Q: What does r2SCAN give for wurtzite-derived Mg2PN3?
A: The unit cell volume is 257.2 Å³, the number of formula units Z is 4 and the volume per atom is 10.72 Å³.

Q: What does HSEsol give for Mg2ZnP2 in No. 156?
A: The unit-cell volume (Z = 1) is 90.00 Å³.

Task: estimate the r2SCAN result for Fe3CoPd2 in P4/mmm.
Answer: volume of the conventional unit cell 77.96 Å³, number of formula units Z 1 and volume per atom 12.99 Å³

Q: What does EAM (force field) give for Zr2FeCo3 in No. 166?
A: The unit cell volume (hexagonal axes) is 248.5 Å³ and the number of atoms in the cell is 18.

Task: estimate the PBE result for Mg2Cd2S3Se in P3m1.
Answer: volume of the conventional unit cell 207.3 Å³, number of atoms in the cell 8 and volume per atom 25.91 Å³

Q: What does PET-OMAD-S (machine-learned potential) give for AuAg2Bi2 in No. 64?
A: The volume of the unit cell is 449.1 Å³, the number of formula units Z is 4 and the volume per atom is 22.46 Å³.

Q: What does WC give for Pb3Zr2HfO9 in No. 6?
A: The unit cell volume is 215.6 Å³ and the number of formula units Z is 1.

Q: What does PBEsol give for ordered Cd0.75Zn0.25S0.25Te0.75 in No. 160?
A: The conventional cell volume (hexagonal axes, 24 atoms) is 721.7 Å³.

Q: What does PBEsol give for BaSF6 in C2?
A: The unit cell volume (Z = 2) is 257.8 Å³.

Q: What does PET-MAD-S 1.6 (machine-learned potential) give for Hf2Zr2C3N in R-3m?
A: The volume of the unit cell (hexagonal axes, 24 atoms) is 303.4 Å³.

Q: What does r2SCAN+U give for Mn3F10 in No. 65?
A: The volume of the conventional unit cell (Z = 4) is 678.6 Å³ and the volume per atom is 13.05 Å³.

Task: estimate the r2SCAN result for Mn3CrO6 in Ia-3.
Answer: volume of the conventional unit cell 822.4 Å³, number of atoms in the cell 80 and volume per atom 10.28 Å³

Q: What does revPBE give for Hg3AsS4Br in No. 186 (remark: it relaxed far from the starting structure)?
A: The volume of the conventional unit cell (Z = 2) is 720.0 Å³ and the volume per atom is 40.00 Å³.

Q: What does MACE-MPA-0 (machine-learned potential) give for Gd3TiO in P-4m2?
A: The volume of the conventional unit cell is 112.8 Å³, the number of atoms in the cell is 5 and the volume per atom is 22.57 Å³.

Q: What does vdW-DF3-opt1 give for Mg4AgAl3 in No. 123?
A: The unit-cell volume (8 atoms) is 149.4 Å³.

Q: What does WC give for Li2Al in No. 63?
A: The unit cell volume is 201.3 Å³ and the number of atoms in the cell is 12.

Task: estimate the r2SCAN result for Hf2NiPdSn2 in No. 6.
Answer: volume of the conventional unit cell 477.8 Å³ and number of formula units Z 4

Q: What does r2SCAN give for TaAl3 in No. 123?
A: The cell volume V is 65.62 Å³ and the number of formula units Z is 1.

Task: estimate the PBE+D3(BJ) result for CuAlO2 in No. 123.
Answer: unit cell volume (4 atoms) 41.98 Å³

Q: What does r2SCAN give for K5TlO4 in No. 59?
A: The unit-cell volume (20 atoms) is 432.2 Å³.

Q: What does r2SCAN give for YCuS2 in P21/c?
A: The cell volume (Z = 4) is 297.3 Å³ and the volume per atom is 18.58 Å³.

Q: What does PBEsol give for Ti6CdCu2 in No. 69?
A: The volume of the unit cell is 568.2 Å³ and the number of atoms in the cell is 36.

Q: What does vdW-DF-cx give for ScVF6 in No. 225?
A: The conventional cell volume (Z = 4) is 491.0 Å³ and the volume per atom is 15.35 Å³.

Q: What does LDA give for PbZnSe2 in No. 8?
A: The cell volume V is 209.8 Å³ and the number of atoms in the cell is 8.

Task: estimate the CHGNet 0.3.0 (machine-learned potential) result for ordered Sc0.8Al0.2N in No. 139.
Answer: cell volume (20 atoms) 219.7 Å³

Task: estimate the PET-MAD-S 1.6 (machine-learned potential) result for MoReS2Te2 in No. 44.
Answer: unit-cell volume (24 atoms) 524.6 Å³ and volume per atom 21.86 Å³

Task: estimate the PBEsol result for CsCuTiSe3 in No. 11.
Answer: conventional cell volume 298.9 Å³ and number of atoms in the cell 12

Q: What does WC give for Al2Te3 in No. 109?
A: The unit cell volume (Z = 4) is 702.0 Å³.

Q: What does PBEsol give for GeY2S4 in I-4m2?
A: The cell volume V is 318.8 Å³ and the number of formula units Z is 2.

Q: What does r2SCAN give for BaAg4O3 in No. 188?
A: The unit cell volume is 272.2 Å³, the number of formula units Z is 2 and the volume per atom is 17.01 Å³.

Task: estimate the PBEsol result for Hf3TiN2 in No. 38.
Answer: volume of the conventional unit cell 171.9 Å³ and number of formula units Z 2

Task: estimate the BLYP result for YRh2NiB in No. 123.
Answer: cell volume 74.13 Å³ and number of atoms in the cell 5